Calculated properties

Crystal & Space group & Functional & Result \\
\hline
titanium dioxide & P6222 & LDA & unit cell volume 171.8 Å³; number of formula units Z 3 \\
D022 vanadium trialuminide & - & r2SCAN+D4 & unit cell volume (Z = 2) 114.4 Å³ \\
TiSi17N24 & Pm & r²SCAN & volume of the unit cell 443.9 Å³; number of formula units Z 1 \\
HfAuCu4 & F-43m & r2SCAN+SOC & volume of the conventional unit cell (Z = 4) 325.9 Å³ \\